[HSE06+D3] γ-GeTe (Pnma): unit cell volume = 217.0 Å³, number of atoms in the cell = 8, volume per atom = 27.13 Å³
[B3LYP] BCd2FO3 (R-3c): unit cell volume (hexagonal axes) = 887.5 Å³, number of formula units Z = 6
[r²SCAN+rVV10] Br2GdO4Tc (I-4m2): unit cell volume (Z = 2) = 358.1 Å³, volume per atom = 22.38 Å³
[GGA-PBEsol] NZr2 (P4_2/mnm): unit cell volume (6 atoms) = 93.97 Å³
[r²SCAN+rVV10] cobalt(II) fluoride (CoF2) (P-3m1): unit cell volume (Z = 1) = 35.40 Å³
[r²SCAN] H6LiRbSi (P312): unit cell volume = 113.8 Å³, number of formula units Z = 1, volume per atom = 12.64 Å³
[r²SCAN] BiCo6Zr12 (Im-3): unit cell volume (Z = 2) = 742.1 Å³
[PET-MAD-S 1.6 (machine-learned potential)] BiPb2SbSe5 (Cm): unit cell volume = 560.0 Å³, number of formula units Z = 2, volume per atom = 31.11 Å³
[GGA-PBEsol] BrClI2K2 (P1): unit cell volume = 229.8 Å³, number of formula units Z = 1
[GGA-PBEsol] Sc2SnZn2 (Cmmm): unit cell volume = 185.9 Å³, number of formula units Z = 2
[SevenNet-l3i5 (machine-learned potential)] CaMgTi4O8 (Amm2): unit cell volume = 293.5 Å³, number of formula units Z = 2
[BEEF-vdW] thio-LISICON Li4GeS4: unit cell volume = 683.3 Å³, number of atoms in the cell = 36